DFT results

Task: estimate the DFT-LDA result for TaPt [P4/nmm, no. 129].
Answer: B_0 268 GPa

Task: estimate the r²SCAN result for Bi5In2O12 [C2/m, no. 12].
Answer: nearest-neighbour bond length d(In–O) 2.13 Å and nearest-neighbour bond length d(Bi–O) 2.15 Å

Task: estimate the r²SCAN result for CoIr2Te6 [C2/m].
Answer: partial DOS of Co 3d states at E_F per eV and Co atom 0.38, partial DOS of Ir 5d states at E_F per eV and Ir atom 0.26, partial DOS of Te 5s states at E_F per eV and Te atom 0.024 and partial DOS of Te 5p states at E_F per eV and Te atom 0.20

Task: estimate the r²SCAN result for VNiRuAl [F-43m, no. 216].
Answer: total magnetic moment per atom 0.50 μB per atom